DFT results

- Zr$_2$Ga$_3$ (space group Fdd2): r²SCAN+rVV10 magnetic moment 0.00 μB/formula unit
- MgGa$_2$GeO$_6$ (space group C2/c): r²SCAN net moment 0.00 μB/formula unit
- CaCoGaSi (space group Cmcm): r²SCAN total magnetic moment 0.00 μB per formula unit
- NdB$_3$N$_4$ (space group P$\bar{6}$2c): r²SCAN (remark: 4f moments left out) magnetic moment 0.00 μB/formula unit
- Ti$_3$Nb$_2$Cr$_3$N$_8$ (space group Pm): GGA-PBE (remark: another spin order may be lower) magnetic moment per formula unit 6.16 μB
- lanthanum copper oxysulfide (space group P4/nmm): r²SCAN+rVV10 magnetic moment per formula unit 0.00 μB
- Nd$_3$CoGe$_2$ (space group Pnma): r²SCAN (remark: 4f moments left out) net moment per formula unit 0.07 μB
- Eu2HfZrO6 (space group Fm-3m): GGA-PBE magnetic moment 14.0 μB per formula unit
- Ba3Cd4O7 (space group C2/m): r²SCAN magnetic moment per formula unit 0.00 μB
- Ba2ZnP2 (space group Ibam): LAK magnetic moment 0.00 μB per formula unit
- Co2PtNi (space group Cmmm): r²SCAN (remark: another spin order may be lower) total magnetic moment per formula unit 5.01 μB
- CeNi$_2$Si$_2$ (space group I4/mmm): r²SCAN total magnetic moment 0.51 μB per formula unit
- Be2Rh3U (space group P6/mmm): GGA-PBE net moment 1.95 μB per formula unit
- ZrVNiSi2 (space group I-4m2): GGA-PBEsol net moment 0.46 μB per formula unit
- copper(II) thiocyanate (space group P$\bar{1}$): r²SCAN+rVV10 magnetic moment 0.00 μB per formula unit
- BaFe$_2$TiO$_6$ (space group Cm): r²SCAN+U net moment per formula unit 2.5 μB
- KCuZrS$_3$ (space group Cmcm): r²SCAN net moment 0.00 μB/formula unit
- Ba$_2$Zn (space group I4/mmm): r²SCAN magnetic moment per formula unit 0.00 μB
- MgNi$_3$Pd$_4$ (space group P4/mmm): GGA-PBEsol (remark: the magnetic order is undecided) total spin moment 2.27 μB/formula unit
- Li2SiF6 (space group P42/mnm): GGA-PBE magnetic moment 0.00 μB per formula unit
- Sc$_2$MnNi (space group P4/mmm): BEEF-vdW (remark: another spin order may be lower) total spin moment per formula unit 2.11 μB
- CsPuSnI$_6$ (space group P312): r²SCAN+rVV10 total magnetic moment 5.00 μB per formula unit
- Ni$_2$MnGa (space group I4/mmm): LDA net magnetic moment 3.91 μB/formula unit
- Ag2SmZn (space group C2/c): GGA-PBEsol (remark: another spin order may be lower) total magnetic moment 5.94 μB per formula unit